r2SCAN predicts that Pd5CuAu4 (P4/mmm, tetragonal) has an enthalpy of formation of -0.10 eV atom⁻¹.